Simulation summary

At the DFT-r2SCAN level, Hf2IrB2 (space group P4/mbm) shows an elastic constant (C11) of 487 GPa, an elastic constant (C12) of 114 GPa, an elastic constant (C13) of 146 GPa, an elastic constant (C33) of 420 GPa, an elastic constant (C44) of 189 GPa and an elastic constant (C66) of 183 GPa.

At the DFT-r2SCAN level, ScAlGe (space group Cmcm) shows an elastic constant (C44) of 53.0 GPa, an elastic constant (C55) of 51.7 GPa and an elastic constant (C66) of 82.2 GPa.

According to r²SCAN+U, α-Ni2P2O7 (space group P21/c) has an elastic constant (C44) of 65.6 GPa, an elastic constant (C55) of 66.1 GPa, an elastic constant (C66) of 81.2 GPa, an elastic constant (C15) of -18.5 GPa, an elastic constant (C25) of -23.8 GPa and an elastic constant (C35) of 6.7 GPa.

At the r²SCAN+rVV10 and r²SCAN level, Mg3HgSe4 (space group Pmn21) shows an elastic constant (C11) of 72.8 GPa, an elastic constant (C12) of 43.1 GPa, an elastic constant (C13) of 36.7 GPa, an elastic constant (C22) of 72.4 GPa, an elastic constant (C23) of 36.7 GPa and an elastic constant (C33) of 81.7 GPa.

According to DFT-r2SCAN, Sc2NpO6 (space group P42/mnm) has an elastic constant (C11) of 195 GPa, an elastic constant (C12) of 132 GPa, an elastic constant (C13) of 139 GPa, an elastic constant (C33) of 377 GPa, an elastic constant (C44) of 69.2 GPa and an elastic constant (C66) of 158 GPa.

According to DFT-r2SCAN, SrP2O6 (space group P21/c) has an elastic constant (C46) of 2.4 GPa.

According to DFT-r2SCAN, HfZrO (space group P21/c) has an elastic constant (C46) of -0.8 GPa.

According to r²SCAN+U, Bi17W3O34 (space group P1) has an elastic constant (C44) of 36.4 GPa, an elastic constant (C55) of 28.9 GPa, an elastic constant (C66) of 26.4 GPa, an elastic constant (C14) of 1.3 GPa, an elastic constant (C15) of 2.5 GPa and an elastic constant (C16) of -3.0 GPa.

According to r²SCAN+rVV10, MgH2P2O6·4H2O (space group P-1) has an elastic constant (C44) of 28.4 GPa, an elastic constant (C55) of 15.9 GPa, an elastic constant (C66) of 7.8 GPa, an elastic constant (C14) of 4.2 GPa, an elastic constant (C15) of 1.2 GPa and an elastic constant (C16) of 7.2 GPa.

At the DFT-r2SCAN level, LaRh3C (space group Pm-3m) shows an elastic constant (C11) of 263 GPa, an elastic constant (C12) of 157 GPa and an elastic constant (C44) of 56.3 GPa.

According to DFT-r2SCAN, Ca2AgRh3O8 (space group R3m) has an elastic constant (C11) of 210 GPa, an elastic constant (C12) of 110 GPa, an elastic constant (C13) of 103 GPa, an elastic constant (C33) of 208 GPa, an elastic constant (C44) of 23.4 GPa and an elastic constant (C14) of 10.2 GPa.

According to DFT-r2SCAN, BaTeO4 (space group P21/c) has an elastic constant (C44) of 25.7 GPa, an elastic constant (C55) of 23.4 GPa, an elastic constant (C66) of 36.2 GPa, an elastic constant (C15) of 16.6 GPa, an elastic constant (C25) of 13.2 GPa and an elastic constant (C35) of 26.4 GPa.

According to r²SCAN+U, Cs6Cr2O7 (space group P21/c) has an elastic constant (C11) of 47.4 GPa, an elastic constant (C12) of 25.4 GPa, an elastic constant (C13) of 21.9 GPa, an elastic constant (C22) of 61.3 GPa, an elastic constant (C23) of 27.0 GPa and an elastic constant (C33) of 50.2 GPa.

According to DFT-r2SCAN, AgZnCr4Se8 (space group F-43m) has an elastic constant (C11) of 99.5 GPa, an elastic constant (C12) of 62.1 GPa and an elastic constant (C44) of 23.9 GPa.

According to DFT-r2SCAN, Y6In5Al (space group Cmmm) has an elastic constant (C44) of 51.7 GPa, an elastic constant (C55) of 51.5 GPa and an elastic constant (C66) of 7.7 GPa.

According to r²SCAN+rVV10, MgHgSe2 (space group Pmn21) has an elastic constant (C11) of 77.1 GPa, an elastic constant (C12) of 32.0 GPa, an elastic constant (C13) of 46.9 GPa, an elastic constant (C22) of 74.7 GPa, an elastic constant (C23) of 44.6 GPa and an elastic constant (C33) of 61.5 GPa.